DFT results

Compound; Symmetry; Method; Remark; Result
Li2CuO2; C2/m; hybrid DFT (HSE06); -; calculated VBM–CBM gap 3.62 eV
GaAu₂Ca₅; #140; DFT (r2SCAN); -; "mean Bader charge on calcium atoms 1.30 e; mean Bader charge on gold atoms -1.86 e; mean Bader charge on gallium atoms -2.75 e"
YSb₃S₆ (201) surface; #11; DFT (r2SCAN); perhaps lowered by a distortion; specific surface energy 0.18 J m⁻²
ethanol (C₂H₆O); #7; r2SCAN+rVV10; without LO-TO splitting; highest optical phonon frequency at Γ 3310 1/cm